r²SCAN run on NiSrGeN (space group P4/nmm) finished: field gradient Vzz (N) = 2.25 ×10²¹ V/m², field gradient's asymmetry (N) = 0.00, quadrupole coupling size (N) = 1.11 MHz, highest NQR line (N) = 0.834 MHz